Crystal; Space group; Case; Theory; Remark; Result
CsNaSeF₆; P312; -; DFT-r2SCAN; -; r2SCAN band gap without spin-orbit coupling 4.85 eV
BiIn₂S₄; P4/nnc; -; r2SCAN+rVV10; -; volume per atom 27.0 Å³ per atom
SrCd₂Sb₂; Pnma; (011)-oriented surface; r2SCAN+rVV10; -; γ_surf 0.58 J/m²
Fe₆O₇F₅; C2; -; r2SCAN+U; -; net spin moment 0.06 Bohr magnetons per atom
Ga₂AlVO₆; C2/c; -; DFT-HSE06; -; calculated minimum direct energy gap 3.35 eV
C15H12Ag2N4O6S; P-1; -; r2SCAN+rVV10 shifted to the HSE06 gap; -; "threshold energy for direct absorption of 1 per micrometer 3.54 eV; calculated optical absorption onset relative to Eg 0.07 eV; threshold energy for direct absorption of 10 per micrometer 4.23 eV; 589 nm absorption coefficient due to k-conserving transitions 0.00 per μm; ideal solar cell efficiency η (thickness L = 0.5 μm, direct absorption) 0.5 %"
Ba₃MnSb₂O₉; C2/c; (001)-oriented surface, outermost layer a half-occupied layer of Mn, subsurface O; r2SCAN+U; -; outward displacement of the outermost Mn atoms relative to the slab centre -0.51 Å
RbAlSiO₄; Pna2₁; holes; r2SCAN with spin–orbit coupling; -; "maximum PF/τ at room temperature 10 ×10¹⁰ W/(m K² s); maximum PF/τ at 600 K 16 ×10¹⁰ W/(m K² s); maximum PF/τ at 900 K 18 ×10¹⁰ W/(m K² s)"
C14H12N6O6Zn; P21/c; -; r2SCAN+rVV10 shifted to the HSE06 gap; -; "refractive index n (λ → ∞) 1.87; high-frequency dielectric constant ε∞ 3.49; refractive index at 589 nm 1.95; static electronic birefringence 0.310; birefringence Δn at 589 nm 0.358; Abbe number 12"
Mg₂Pt₄Zn₃; C2/m; -; DFT-r2SCAN; -; "Pt-5d N(EF) per eV per Pt atom 0.20; Zn-3d N(EF) per eV per Zn atom 0.008"
LaAcO₂Te; I4mm; at 600 kelvin; DFT-r2SCAN; -; "cubic-to-harmonic force ratio in percent at classical thermal displacements 21; percentage contribution of four-phonon processes to the scattering of heat-carrying phonons 18; Wigner coherence term as a percentage of total κL 5"
InAs0.75Sb0.25/In0.4375Ga0.5625Sb on In0.5Ga0.5Sb(001); -; -; HSE06 with spin–orbit coupling; a layer has next to no gap; "ΔEc (In₀.₄₃₇₅Ga₀.₅₆₂₅Sb relative to InAs₀.₇₅Sb₀.₂₅) 0.579 eV; ΔEv (InAs₀.₇₅Sb₀.₂₅ relative to In₀.₄₃₇₅Ga₀.₅₆₂₅Sb) -0.277 eV; calculated bandgap of InAs₀.₇₅Sb₀.₂₅ -0.112 eV; calculated bandgap of In₀.₄₃₇₅Ga₀.₅₆₂₅Sb 0.190 eV"
MoInO₂; R-3m; -; PET-MAD-S 1.6 (machine-learned potential); -; volume per atom 13.0 Å³ per atom
PbTaF₇; P2₁/m; electrons; HSE06 with spin–orbit coupling; -; "S at carrier concentration 1e+18 cm⁻³ and T = 600 K -698 μV K⁻¹; S at carrier concentration 1e+19 cm⁻³ and T = 600 K -500 μV K⁻¹; S at carrier concentration 1e+20 cm⁻³ and T = 600 K -304 μV K⁻¹; S at carrier concentration 1e+21 cm⁻³ and T = 600 K -122 μV K⁻¹"
PdRe₂O₈; P-3; -; r2SCAN+rVV10; -; K0 20 GPa
C₁₀H₁₄B₂CdCl₄N₂O₄; P-1; -; r2SCAN+rVV10; -; mean Bader charge on chlorine atoms -0.70 e
HfTiGe; I4/mmm; -; DFT-r2SCAN; -; Ti-projected spin moment magnitude from a calculation with spin-orbit coupling 0.67 μB
WGeSi; I4mm; -; MACE-MPA-0 (machine-learned potential); -; lowest Γ-point phonon frequency excluding acoustic modes (imaginary reported as negative) 151.1 cm^-1
V6RuIr; Amm2; 99Ru Mössbauer spectrum; DFT-r2SCAN; -; "Ru Mössbauer isomer shift with respect to ruthenium metal 0.20 mm/s; electric quadrupole interaction parameter eQV_zz for ruthenium -0.33 mm/s; EFG tensor eigenvalue Vzz for Ru -4.26 ×10²¹ V/m²; quadrupole asymmetry parameter for ruthenium 0.12"
WMo₃; Fm-3m; (331)-oriented surface; DFT-r2SCAN; -; γ_surf 3.35 J/m²
α-NaVO₃; -; -; r2SCAN with spin–orbit coupling; -; "valence-band spin splitting Δv 0.00 meV; spin-splitting parameter α of the valence band 0.00 eV Å; conduction band spin-splitting energy 0.00 meV; SOC-induced spin-splitting parameter α (conduction band) 0.00 eV Å"
RuP₃; P-1; hydrogen interstitial (Hᵢ), growth conditions giving the lowest defect formation energy; r2SCAN with HSE06 band edges; -; "defect formation energy ΔHD,q (q = +1, EF = EV) 0.47 eV; defect formation energy ΔHD,q (q = -1, EF = EV) 3.84 eV; defect formation energy ΔHD,q (q = -2, EF = EV) 6.07 eV"
CsLaMo2O8; P-3m1; -; DFT-PBEsol; -; formation energy from the elements -2.45 eV atom⁻¹
C₂₆H₂₄CuN₆O₆; P-1; -; r2SCAN+rVV10; -; site-resolved magnetic moment (Cu) 0.64 μB
Ga₂GeSi₂As₂Se₂; P2₁; -; r2SCANh; -; formation energy from the elements -0.31 eV atom⁻¹
W₂B; I4/mcm; (112)-oriented surface; DFT-PBEsol; -; vacuum work function 4.33 eV
CaNi₅N₄; Pmm2; -; DFT-r2SCAN; -; formation energy from the elements -0.07 eV atom⁻¹
In₂Ga₂S₃Se; P3m1; pressure: 4.5 GPa; HSE06+D3; -; lowest Γ-point phonon frequency excluding acoustic modes (imaginary reported as negative) 29.50 cm^-1
VCo2Ga3; P4/mmm; -; r2SCAN+rVV10; -; density of states N(E) averaged over approximately EF ± 0.4 eV 0.562 states/eV per atom
beta-Ba₂TiO₄; -; at 300 kelvin; DFT-r2SCAN; -; "lattice heat conductivity 1.3 W/m·K; lattice thermal conductivity without isotope scattering 1.3 W/m·K; lattice thermal conductivity at a grain size of 100 nm 1.1 W/m·K; lattice thermal diffusivity 0.65 mm²/s; CV/V 1.92 MJ/(m³ K); specific-heat-weighted anharmonic phonon linewidth in percent of frequency 4.9"
Dy₃SbO₃; C2/m; -; r2SCAN+rVV10; -; "splitting between the lowest and next conduction bands at the conduction band minimum 0.51 eV; smallest separation ΔE_min to the next band for near-edge hole states 0.06 eV; minimum eigenvalue of the hole effective-mass tensor 0.11 m0; largest principal effective mass of holes 6.54 m0; splitting between the spin-up and spin-down valence band maxima 0.00 eV; splitting between the top two valence bands at the VBM 0.24 eV"
Cs3Tm2YS6; C2/m; -; r2SCAN+rVV10; -; formation energy from the elements -2.18 eV atom⁻¹